## tetragonal DyAuIn2 (I4/mmm)
r2SCAN meta-GGA results
unit-cell volume (Z = 4): 364.6 Å³

## tetragonal MnRuO4 (I4_1md)
r2SCAN meta-GGA results
unit-cell volume (Z = 4): 237.6 Å³
volume per atom: 9.900 Å³

## monoclinic MgSiO3 (P2_1)
r2SCAN meta-GGA results
unit-cell volume (10 atoms): 136.1 Å³

## monoclinic AgCdGaTe3 (Cm)
HSE06 hybrid DFT results
unit-cell volume: 389.3 Å³
number of atoms in the cell: 12

## rhombohedral SrRuPb2O6 (R-3)
DFT (PBEsol) results
unit-cell volume (hexagonal axes): 435.2 Å³
number of atoms in the cell: 30

## tetragonal ordered Na0.5Li2.5TeF (I4/mmm)
WC results
unit-cell volume (20 atoms): 315.3 Å³

## orthorhombic Cd3Ga5 (Pmm2)
DFT (PBEsol) results
unit-cell volume: 153.8 Å³
number of formula units Z: 1

## rhombohedral Ag3NbS3Se (R3m)
DFT (PBEsol) results
unit-cell volume (hexagonal axes, Z = 3): 637.0 Å³